First-principles data

rubidium samarium thulium telluride Rb3SmTm2Te6 (C2/m); r2SCAN+rVV10; volume: 36.5 Å3/atom
cubic double perovskite Ba2LuBiO6; LDA; volume: 14.9 Å3/atom
zinc nitride ZnN6 (C2), [100] axis strained uniaxially by +1%; GGA-PBEsol; volume: 14.2 Å3/atom
In5NP3As (Imm2), [100] axis strained uniaxially by -2%; GFN1-xTB (tight binding); volume: 24.5 Å3/atom
Zn2InGa2 intermetallic (I4/mmm); r²SCAN; volume: 18.7 Å3/atom
Heusler Fe2GaV; HISS; volume: 11.1 Å3/atom
Fe2CoPt3 intermetallic (P2/m); PET-OMat-S (machine-learned potential); volume: 13.8 Å3/atom
Co3N (P6322), -1.5% biaxial strain in the (11-20) plane; GGA-PBEsol; volume: 9.1 Å3/atom